Simulation summary

compound & method & remark & result \\
\hline
Pnnm Bi2O2S(110) on R-3m Ba3Nb2O8(01-12) & r2SCAN+rVV10 & - & work of separation (WoS) 0.73 J/m^2; minimum atom–atom distance between film and substrate 2.40 angstrom; interface dipole barrier 0.48 eV \\
film of cubic CuBr(110) on cubic GaP(110) & r2SCAN+rVV10 & - & work of separation (WoS) 1.15 J/m^2; minimum atom–atom distance between film and substrate 2.16 angstrom; interface dipole barrier -0.143 eV \\
C-ended WC(0001)–Bi(0001) interface & r2SCAN+rVV10 & - & interfacial cleavage energy 1.64 J/m^2; wetting angle 0 °; equilibrium interface separation d$_{eq}$ 1.76 angstrom \\
film of orthorhombic RuGa$_2$(001) on rhombohedral Al$_2$O$_3$(0001) & r2SCAN+rVV10 & - & work of separation (WoS) 1.48 J/m^2; minimum atom–atom distance between film and substrate 2.48 angstrom; interface dipole barrier 0.570 eV \\
film of hexagonal CdSe(10$\bar{1}$0) on cubic CdTe(110) & r2SCAN+rVV10 & - & work of separation (WoS) 0.259 J/m^2; minimum atom–atom distance between film and substrate 2.79 angstrom; interface dipole barrier 0.321 eV \\
film of α-Ti$_3$AlC$_2$(0001) on L12 NbRh$_3$(111) & r2SCAN+rVV10 & - & work of separation (WoS) 5.08 J/m^2; minimum atom–atom distance between film and substrate 2.46 angstrom; Φ(film) − Φ(substrate) -0.406 eV \\
I4/mmm TiAl3(112) on R-3m Bi2GeTe4(0001) & r2SCAN+rVV10 & this method failed a lab check: work of separation & work of separation (WoS) 0.85 J/m^2 \\
film of tetragonal Mo$_2$N(001) on tetragonal GeO$_2$(110), fit 2 & r2SCAN+rVV10 & this method failed a lab check: work of separation & work of separation (WoS) 2.38 J/m^2 \\
film of TiAl3-type NbGa$_3$(101) on rhombohedral SrSn$_2$As$_2$(0001) & r2SCAN+rVV10 & - & work of separation (WoS) 1.44 J/m^2; minimum atom–atom distance between film and substrate 2.70 angstrom; Φ(film) − Φ(substrate) 0.74 eV \\
film of cubic SrPd$_2$(110) on cubic GaP(110) & r2SCAN+rVV10 & this method failed a lab check: work of separation & work of separation (WoS) 1.81 J/m^2 \\
I4/mmm In(110) on F-43m YPtSb(110), fit 3 & r2SCAN+rVV10 & this method failed a lab check: work of separation & work of separation (WoS) 1.46 J/m^2 \\
film of CsCl-type YbPd(111) on hexagonal Hf(0001) & r2SCAN+rVV10 & - & work of separation (WoS) 3.40 J/m^2; minimum atom–atom distance between film and substrate 2.63 angstrom \\
film of orthorhombic HfSi(110) on cubic NaCl(100) & r2SCAN+rVV10 & this method failed a lab check: work of separation & work of separation (WoS) 0.528 J/m^2 \\
film of rhombohedral RbLaSe$_2$(10$\bar{1}$4) on cubic antiperovskite Ca$_3$PN(110) & r2SCAN+rVV10 & - & work of separation (WoS) 0.49 J/m^2; minimum atom–atom distance between film and substrate 2.90 angstrom; interface dipole barrier 0.19 eV \\
P-1 HfZrO4(110) [baddeleyite (110)] on I4/mmm Ca4As2O(101) & r2SCAN+rVV10 & - & work of separation (WoS) 1.72 J/m^2; minimum atom–atom distance between film and substrate 1.98 angstrom; interface dipole barrier 1.07 eV \\
N-ended Ti$_3$AlN(001)–Pb(001) interface & r2SCAN+rVV10 & - & interfacial cleavage energy 1.43 J/m^2; W$_{adh}$ (upper limit 2 × metal surface energy) 0.93 J/m^2; wetting angle 0 °; equilibrium interface separation d$_{eq}$ 2.23 angstrom \\